compound, space group, case, theory, result
AuS₂O₆F₂, #2, -, r²SCAN+rVV10, Curie–Weiss temperature -40 K
Ca₂BN₂H, #62, hole transport, r²SCAN + SOC, Seebeck coefficient S at T = 600 K and doping concentration 1e+18 cm⁻³ 679 μV K⁻¹; Seebeck coefficient S at T = 600 K and doping concentration 1e+19 cm⁻³ 482 μV K⁻¹; Seebeck coefficient S at T = 600 K and doping concentration 1e+20 cm⁻³ 293 μV K⁻¹; Seebeck coefficient S at T = 600 K and doping concentration 1e+21 cm⁻³ 140 μV K⁻¹
Fm-3m Co2MnGe(110) on Pm-3m CsPbBr3(110), -, -, r²SCAN+rVV10, minimum distance across the interface d_min 2.46 Å; interface dipole potential step ΔV -0.208 eV
HfScSr₂O₆, #12, -, r2SCAN, d(log moment)/d(log volume) 0.38; bulk modulus 140 GPa